Compound  Space group  Method  Result
BaRu2Ga2C  P4/mmm  r2SCAN meta-GGA  Ba-site V_zz -11.4 ×10²¹ V/m²; Ba quadrupolar asymmetry parameter η_Q 0.00; magnitude of the Ba quadrupole coupling constant 64.9 MHz; highest Ba NQR frequency 32.4 MHz; Ru-site V_zz -3.51 ×10²¹ V/m²; Ru quadrupolar asymmetry parameter η_Q 0.71
HoTe(100) on Ho2O2Se(01-11)  -  r2SCAN+rVV10  shortest interatomic distance across the interface 2.27 Å; interface dipole Δ 0.24 eV